Simulation summary

Formula  Space group  System  Method  Remark  Result  observed
zinc-blende gallium monoarsenide  #216  -  HSE06  -  theoretical lowest direct bandgap 1.45 eV; theoretical Eg^SOC 1.33 eV  band gap 1.35 eV (cubic), band gap 1.43 eV (zincblende)
α-lithium alanate  -  electron carriers  r2SCAN with spin–orbit coupling  -  peak thermoelectric power factor per relaxation time at 300 K 14 ×10¹⁰ W/(m K² s); peak thermoelectric power factor per relaxation time at 600 K 40 ×10¹⁰ W/(m K² s); peak thermoelectric power factor per relaxation time at 900 K 66 ×10¹⁰ W/(m K² s)  -
monoclinic H₂CdO₂  -  silver-on-cadmium substitution (AgCd), 1 in every 6 substituted  GW (G0W0@HSE06)  -  theoretical gap between the highest occupied and lowest unoccupied levels 3.374 eV  -
MgNi3F8  R-3m  -  r2SCAN+U+rVV10  -  absolute value of the nuclear quadrupole coupling constant of nickel 1.52 MHz; maximum nickel nuclear quadrupole resonance (NQR) frequency 0.776 MHz  -
AgBe₂GaTe₄  #121  -  phonons at Γ and the response to a field (r2SCAN+rVV10)  -  DC dielectric constant specified in the AMSET settings 10.2; effective polar optical phonon energy 34 meV  -
CsYTiSe₄  #11  -  r2SCAN+rVV10  -  Cs 5p electron count per atom (filled states) 6.0; occupied Cs 5p band centre relative to the VBM -7.83 eV; Y 4d electron count per atom (filled states) 1.7; Ti 3d electron count per atom (filled states) 2.7; occupied Ti 3d band centre relative to the VBM -1.86 eV; Se 4p electron count per atom (filled states) 4.7  -
Zn₃Al₂SeS₅  #146  -  r2SCAN  -  hydrostatic pressure coefficient of the energy gap 93.0 meV/GPa; theoretical slope of Eg versus the natural logarithm of volume -4.94 eV; theoretical aV (lowest direct gap) -4.93 eV; bulk modulus −V(∂P/∂V) 53.1 GPa  -
Ag2Ga2TeSe3  C2  wavelength: 10600  at 10600 nm, r2SCAN carried to HSE06's gap by Miller's rule  -  max. d_eff (phase-matched, λ = 10600 nm) 48.52 pm/V; phase-matched figure of merit d_eff²/n³ at 10600 nm 115.91 pm²/V²; powder SHG coefficient at 10600 nm 43.12 pm/V; largest nonlinear optical coefficient d at 10600 nm with all waves polarised in the same direction 70.09 pm/V  -
Ca₂Fe₂Si₂N  #12  -  r2SCAN  -  second-order elastic constant C46 8.9 GPa  -
SrGaGe  #44  -  r2SCAN  -  average Bader volume of Sr 20.4 Å3; average Bader volume of Ga 24.3 Å3; average Bader volume of Ge 29.9 Å3  -
Ba₁₀CuRu₄O₂₀  #87  -  r2SCAN  -  atomic volume 16 Å³ per atom  -
Cu₂TiO₄  #10  -  r2SCAN  -  theoretical lowest direct bandgap 0.66 eV  -
ordered GaSb₀.₅P₀.₅  #122  (110) facet  r2SCAN+rVV10  -  E_vac − E_VBM 5.1 eV  -
BaSr₂CaSe₄  #65  -0.75% (010) biaxial strain  PBEsol  -  strain energy 1.241 meV per atom; direction-averaged in-plane stress σip (positive for tension) -0.907 GPa  -
In₇Ga₂Bi₂  #12  -  r2SCAN  -  imaginary part of the interband dielectric function at 0.5 eV 216; imaginary part of the interband dielectric function at 0.75 eV 129; imaginary part of the interband dielectric function at 1 eV 83; imaginary part of the interband dielectric function at 1.25 eV 58; imaginary part of the interband dielectric function at 1.5 eV 40; imaginary part of the interband dielectric function at 2 eV 24  -
BaCu₂Al₃  #63  -  optPBE-vdW  -  electronic density of states near the Fermi level (within about 0.4 eV) 0.294 states/eV per atom  -
β-cristobalite aluminium orthophosphate  -  -  PET-OMAD-S (machine-learned potential)  -  minimum optical phonon frequency ω_min at the Γ point (imaginary modes negative) -77.38 cm⁻¹  -
AgGaO(SO4)  C2/c  -  r2SCAN  -  Bader partial charge averaged over Ag sites 0.76 e; Bader partial charge averaged over Ga sites 2.05 e; Bader partial charge averaged over S sites 4.06 e; Bader partial charge averaged over O sites -1.37 e  -
Sc₅S₆  #12  single aluminum impurity atom  r2SCAN  it replaces Sc; with a chemical potential of -2.12 eV for the replaced atom  solution energy relative to the elemental solute 1.02 eV  -
C₆H₇BrO₄  #4  -  r2SCAN+rVV10  -  m*_DOS (electrons) 16 m0; NC (300 K) 1.6e+21 per cm³; energy offset of the second conduction band from the first 0.00 eV; hole effective mass mh* 6.3 m0; m*_DOS,h 8.2 m0; valence-band effective DOS at 300 K 5.9e+20 per cm³  -
BaPt₂Sb₂  #11  -  r2SCAN  -  Ba 5p electron count per atom (filled states) 6.0; band center ε_5p − EF of occupied Ba states -13.52 eV; Pt 5d electron count per atom (filled states) 9.2; band center ε_5d − EF of occupied Pt states -3.41 eV; Sb 5s electron count per atom (filled states) 1.7; band center ε_5s − EF of occupied Sb states -9.77 eV  -
CaCo2Ge2  P4/nmm  -  HSE06  -  theoretical Eg 0.0 eV  -
CaGd₂O₄  #63  -  r2SCAN  -  m*_DOS (electrons) 0.99 m0; NC (300 K) 2.5e+19 per cm³; energy of the next same-spin conduction band above the lowest conduction band 0.14 eV; hole effective mass mh* 2.2 m0; m*_DOS,h 6.7 m0; valence-band effective DOS at 300 K 4.4e+20 per cm³  -
Zr₂TaSiC₄  #156  -  MACE-MPA-0 (machine-learned potential)  -  modulus of rigidity (Hill average) 38.78 GPa; Hill-averaged Young's modulus 107.5 GPa; elastic constant C11 206.7 GPa; elastic constant C12 125.0 GPa; elastic constant C13 127.6 GPa; elastic constant C33 251.5 GPa  -
RuIr₃  #221  -  r2SCAN  -  atomic volume 14 Å³ per atom  -
Ge2As2Se5  P-3m1  Se vacancy, site 2d at 1/3 2/3 0.41, in the growth that favours it most  r2SCAN+rVV10 with HSE06 band edges  further charges may be stable; By its imaginary polar vibration the perfect crystal would distort at 0 K, and these numbers are for the undistorted form  defect formation energy at the valence band maximum (q = +2) 0.12 eV; defect formation energy at the valence band maximum (q = +1) 0.56 eV; defect formation energy at the valence band maximum (q = 0) 0.54 eV  -
BaPbI  #166  -  r2SCAN+rVV10  -  interlayer spacing in the crystal 12.33 Å; nearest atom-pair distance across the interlayer gap 4.28 Å  -
CaZrGeO₅  #2  electron carriers  HSE06 with spin–orbit coupling  -  peak thermoelectric power factor per relaxation time at 300 K 3.0 ×10¹⁰ W/(m K² s); peak thermoelectric power factor per relaxation time at 600 K 7.9 ×10¹⁰ W/(m K² s); peak thermoelectric power factor per relaxation time at 900 K 14 ×10¹⁰ W/(m K² s)  -
P6/mmm YSi2(10-10) on I-4 Cu2ZnSnSe4(100)  -  -  r2SCAN+rVV10  -  shortest interatomic distance across the interface 2.24 Å; interface dipole potential -0.13 eV  -
SnGe₄Te₄Se  #160  -  vdW-DF-cx  -  ρ_calc 6.21 g/cm3; formation energy ΔEcp relative to the most competing phases 8 meV per atom  -
Sc₃Mg₂Cu₂  #65  -  r2SCAN  -  atomic volume 20 Å³ per atom  -
Mg₃PtIn₃Ge₂  #189  -  r2SCAN  -  shortest In–Ge distance 2.72 Å; shortest Pt–In distance 2.77 Å; shortest Mg–Pt distance 2.79 Å  -